With DFT (r2SCAN), we obtain for MgCuO2 [Cmme] (-1.5% uniaxial strain along [010]) (remark: without LO-TO splitting) a highest optical phonon frequency at Γ of 578 1/cm.

With DFT (r2SCAN), we obtain for Au1 Ba1 Mg1 Zn2 [Imm2] an abs. cross section per particle volume (small sphere in water, 400–700 nm) of 23 μm²/μm³ and an abs. cross section per particle volume (small sphere in water, 700–1350 nm) of 4.0 μm²/μm³.

Calculations on Cs2 Mo15 S19 [R-3c] with DFT (r2SCAN) yield a mean net atomic charge of Cs from Bader analysis of 0.85 e, a mean net atomic charge of Mo from Bader analysis of 1.02 e and a mean net atomic charge of S from Bader analysis of -0.89 e.

With DFT (r2SCAN), we obtain for Ir1 Si3 Y1 [I4mm] a SC transition temperature (mu star = 0.10) of 0.95 K and a SC transition temperature (mu star = 0.16) of 0.14 K.

With DFT (r2SCAN), we obtain for As1 S4 Th5 [Immm] a root mean square Fermi velocity of 6.18 10⁵ m/s, an a-axis plasma frequency of 5.13 eV, a plasma energy along the b direction of 4.96 eV and an ω$_{p}$,c of 4.92 eV.

With DFT (r2SCAN), we obtain for Cu1 Ni1 Rh1 Zr1 [Pmmm] a L* value of 84, a CIELAB red-green coordinate a* of -1, a CIE b* of 1 and a metric chroma C*$_{ab}$ of 1.

With DFT (PBEsol), we obtain for Al1 As3 In3 Sb1 [Amm2] a ΔE$_{f}$ of -0.19 eV per atom.

With r²SCAN+U, we obtain for Co2 O4 Sr1 [P2$_{1}$/m] a specific heat at constant volume at 298 K of 0.468 J/(g K).

With DFT (r2SCAN), we obtain for Ca1 Tl3 [Pm-3m] a ΔE$_{f}$ of -0.28 eV per atom.

With DFT (r2SCAN), we obtain for Nb1 Sb1 [P2$_{1}$3] an unscreened Drude plasma frequency ħω_p of 3.26 eV, a lowest plasmon frequency of 18.89 eV, a solar-weighted absorptance of an optically thick sample of 48 %, a visible transmittance T$_{vis}$ at a film thickness of 10 nm of 24 % and an average interband dielectric loss factor ε″ over the 800–2500 nm band of 30.

With DFT (r2SCAN), we obtain for Ag6 In1 Mg8 [R-3] a density of electronic states at ε$_{F}$ of 0.41 per eV per atom.

Measurements on Ag2GeS3 (Cmc21) find a formation enthalpy of -198 kJ/mol (298 K, EMF). Calculations on Ag2GeS3 [Cmc21] with PET-OMat-S (machine-learned potential) yield a ΔE$_{f}$ of -0.24 eV per atom.